Computed values

Crystal, Space group, Theory, max. atomic-sphere spin moment ms [Bohr magnetons]
PtMn2S6, #12, r2SCAN+rVV10, 3.02
FeKH4P4O14, #2, r2SCAN+U+rVV10, 4.09